First-principles data

La1 S5 Y4 in Immm, orthorhombic by DFT-r2SCAN (remark: metallic, and in good metals electrons carry most of the heat) -> Pugh's ratio B/G 2.09, longitudinal speed of sound 5.64 km/s, shear-wave speed c_s 3.05 km/s, Debye velocity 3.40 km/s, Debye temperature T_D 362 K, theoretical minimum κ_L 0.83 W m⁻¹ K⁻¹
Cu1 In1 Sc1 Zn1 in F-43m, cubic by DFT-r2SCAN (remark: metallic, and in good metals electrons carry most of the heat) -> Pugh's ratio B/G 2.09, longitudinal speed of sound 4.71 km/s, shear-wave speed c_s 2.55 km/s, Debye velocity 2.84 km/s, Debye temperature T_D 330 K, theoretical minimum κ_L 0.83 W m⁻¹ K⁻¹
NbCrMnGa in F-43m by DFT-r2SCAN -> Pugh's ratio B/G 1.75, longitudinal speed of sound 6.18 km/s, shear-wave speed c_s 3.52 km/s, Debye velocity 3.91 km/s, Debye temperature T_D 485 K, theoretical minimum κ_L 1.3 W m⁻¹ K⁻¹
Ca5 Mg1 Zn2 in I4/mcm, tetragonal by DFT-r2SCAN (remark: metallic, and in good metals electrons carry most of the heat) -> Pugh's ratio B/G 2.54, longitudinal speed of sound 4.11 km/s, shear-wave speed c_s 2.09 km/s, Debye velocity 2.34 km/s, Debye temperature T_D 221 K, theoretical minimum κ_L 0.46 W m⁻¹ K⁻¹
Mg8 Sr1 Zn4 in I4/mmm, tetragonal by DFT-r2SCAN (remark: metallic, and in good metals electrons carry most of the heat) -> Pugh's ratio B/G 1.45, longitudinal speed of sound 5.14 km/s, shear-wave speed c_s 3.08 km/s, Debye velocity 3.41 km/s, Debye temperature T_D 369 K, theoretical minimum κ_L 0.83 W m⁻¹ K⁻¹
Rb2Mn3O4 in C2/c by r2SCAN+U -> Pugh's ratio B/G 2.06, longitudinal speed of sound 4.36 km/s, shear-wave speed c_s 2.36 km/s, Debye velocity 2.64 km/s, Debye temperature T_D 308 K, theoretical minimum κ_L 0.78 W m⁻¹ K⁻¹
Ag7 F12 Y1 in P-1, triclinic by DFT-r2SCAN -> Pugh's ratio B/G 3.09, longitudinal speed of sound 2.65 km/s, shear-wave speed c_s 1.26 km/s, Debye velocity 1.42 km/s, Debye temperature T_D 169 K, theoretical minimum κ_L 0.46 W m⁻¹ K⁻¹
Mg3 Sn7 in C2/m, monoclinic by DFT-r2SCAN (remark: metallic, and in good metals electrons carry most of the heat) -> Pugh's ratio B/G 9.60, longitudinal speed of sound 3.08 km/s, shear-wave speed c_s 0.93 km/s, Debye velocity 1.06 km/s, Debye temperature T_D 108 K, theoretical minimum κ_L 0.32 W m⁻¹ K⁻¹
Al1 Rh3 Zr2 in P6_3/mmc, hexagonal by DFT-r2SCAN (remark: metallic, and in good metals electrons carry most of the heat) -> Pugh's ratio B/G 3.01, longitudinal speed of sound 5.51 km/s, shear-wave speed c_s 2.65 km/s, Debye velocity 2.98 km/s, Debye temperature T_D 349 K, theoretical minimum κ_L 0.94 W m⁻¹ K⁻¹
Co1 Ni1 Y2 in P2_1/m, monoclinic by DFT-r2SCAN (remark: metallic, and in good metals electrons carry most of the heat) -> Pugh's ratio B/G 2.71, longitudinal speed of sound 4.19 km/s, shear-wave speed c_s 2.08 km/s, Debye velocity 2.34 km/s, Debye temperature T_D 255 K, theoretical minimum κ_L 0.62 W m⁻¹ K⁻¹
Ba1 O8 P2 Ti1 in C2/m, monoclinic by DFT-r2SCAN -> Pugh's ratio B/G 1.52, longitudinal speed of sound 5.91 km/s, shear-wave speed c_s 3.50 km/s, Debye velocity 3.87 km/s, Debye temperature T_D 480 K, theoretical minimum κ_L 1.2 W m⁻¹ K⁻¹
Co1 Ga4 La1 Ni2 in R-3m, rhombohedral by DFT-r2SCAN (remark: metallic, and in good metals electrons carry most of the heat) -> Pugh's ratio B/G 2.00, longitudinal speed of sound 4.84 km/s, shear-wave speed c_s 2.65 km/s, Debye velocity 2.95 km/s, Debye temperature T_D 349 K, theoretical minimum κ_L 0.89 W m⁻¹ K⁻¹
Ag5 Ca12 Mg1 in Immm, orthorhombic by DFT-r2SCAN (remark: metallic, and in good metals electrons carry most of the heat) -> Pugh's ratio B/G 2.23, longitudinal speed of sound 3.79 km/s, shear-wave speed c_s 2.01 km/s, Debye velocity 2.25 km/s, Debye temperature T_D 210 K, theoretical minimum κ_L 0.43 W m⁻¹ K⁻¹
Ag1 Ba6 Pt1 in P-31c, trigonal by DFT-r2SCAN (remark: metallic, and in good metals electrons carry most of the heat) -> Pugh's ratio B/G 1.97, longitudinal speed of sound 2.20 km/s, shear-wave speed c_s 1.21 km/s, Debye velocity 1.35 km/s, Debye temperature T_D 107 K, theoretical minimum κ_L 0.18 W m⁻¹ K⁻¹
In1 Ni2 Sr1 in Pmma, orthorhombic by DFT-r2SCAN (remark: metallic, and in good metals electrons carry most of the heat) -> Pugh's ratio B/G 1.83, longitudinal speed of sound 3.87 km/s, shear-wave speed c_s 2.17 km/s, Debye velocity 2.42 km/s, Debye temperature T_D 266 K, theoretical minimum κ_L 0.62 W m⁻¹ K⁻¹
Ge2 La3 Pt4 Si2 in Immm, orthorhombic by DFT-r2SCAN (remark: metallic, and in good metals electrons carry most of the heat) -> Pugh's ratio B/G 3.05, longitudinal speed of sound 4.11 km/s, shear-wave speed c_s 1.96 km/s, Debye velocity 2.21 km/s, Debye temperature T_D 239 K, theoretical minimum κ_L 0.59 W m⁻¹ K⁻¹